Computed values

Cu3MgCr8Se16 (copper magnesium chromium selenide) (space group R3m) was studied in r²SCAN (remark: metallic, and in good metals electrons carry most of the heat), where its bulk modulus divided by modulus of rigidity equals 2.86, its longitudinal elastic wave velocity (vl) equals 4.54 km/s, its shear-wave speed cs equals 2.22 km/s, its average elastic wave velocity vm equals 2.49 km/s, its TD equals 271 K and its glass limit of κ_lat equals 0.67 W m-1 K-1.